With DFT-LDA, we obtain for zinc-blende ScN in F-43m a unit-cell volume of 110.5 Å³ and a number of atoms in the cell of 8.
Calculations on Al2Se3 in No. 9 with r²SCAN+rVV10 yield a volume of the conventional unit cell (Z = 4) of 496.2 Å³.
Calculations on Ba2Ag in No. 38 with r2SCAN meta-GGA yield a unit cell volume (6 atoms) of 284.2 Å³.
Calculations on Ca3Be2TiSi2As6O20 in No. 165 with r2SCAN meta-GGA yield a conventional cell volume (Z = 2) of 918.0 Å³.
Calculations on CaPb4S5 in No. 71 with r²SCAN+rVV10 yield a volume of the conventional unit cell (20 atoms) of 512.8 Å³.
Calculations on MgSnP2O8 in No. 12 with HSE06 hybrid DFT yield a cell volume V of 275.6 Å³ and a number of atoms in the cell of 24.
With DFT (PBE), we obtain for Si4Sn3Ge in No. 6 a volume of the unit cell of 210.3 Å³ and a number of formula units Z of 1.
Calculations on Cr8Mn15B6 in Fm-3m with DFT (PBE) yield a unit-cell volume of 1170 Å³ and a number of formula units Z of 4.